With vdW-DF-cx, we obtain for MgZnO2 in P3m1 a unit-cell volume of 145.4 Å³ and a number of atoms in the cell of 12.
Calculations on Ga2Sn2Bi in P4/mbm, #127 with r2SCAN yield a unit-cell volume (10 atoms) of 251.2 Å³.
With r2SCAN, we obtain for BaSr2CaS4 in Cmmm, #65 a unit-cell volume of 443.7 Å³ and a number of formula units Z of 2.
With PBEsol, we obtain for CaLiO2 in P4/mmm, #123 a unit-cell volume of 45.07 Å³ and a number of atoms in the cell of 4.
With PET-OMAD-S (machine-learned potential), we obtain for Y3In2Ag in P-3m1 a unit-cell volume (6 atoms) of 148.7 Å³ and a volume per atom of 24.79 Å³.
With HSE06, we obtain for Ga2Al2P3Bi in P3m1 a unit-cell volume (Z = 1) of 183.4 Å³.
Calculations on Ba2Zn2Ge in C2/c, #15 with HSE06 yield a unit-cell volume of 593.0 Å³ and a number of atoms in the cell of 20.
Calculations on CaGa2Al2 in P4/nmm, #129 with r2SCAN yield a unit-cell volume of 200.8 Å³ and a number of formula units Z of 2.
With r2SCAN, we obtain for Ta2MoNi in P4/mmm a unit-cell volume (Z = 1) of 62.01 Å³.
With r2SCAN, we obtain for AlWO4 in Immm, #71 a unit-cell volume (Z = 4) of 238.6 Å³.
With PET-MAD-S 1.6+D3(BJ) (machine-learned potential), we obtain for Ca2PtSe in R-3m, #166 a unit-cell volume (hexagonal axes, 12 atoms) of 297.8 Å³ and a volume per atom of 24.81 Å³.
Calculations on Sc2AlIn in Fm-3m, #225 with LDA yield a unit-cell volume (16 atoms) of 312.9 Å³.
With PET-OMAD-S (machine-learned potential), we obtain for Zn6HgTe7 in R3m a unit-cell volume (hexagonal axes, Z = 3) of 1214 Å³.
Calculations on Hf3ZrO8 in P1, #1 with r²SCAN+D3(BJ)-ATM yield a unit-cell volume (12 atoms) of 133.6 Å³.
With r2SCAN, we obtain for CuCN2 in Cmcm a unit-cell volume (Z = 4) of 174.3 Å³.
Calculations on aluminum orthotantalate (AlTaO4) in Cmc2_1, #36 with PET-OMat-S (machine-learned potential) yield a unit-cell volume of 293.7 Å³ and a number of formula units Z of 4.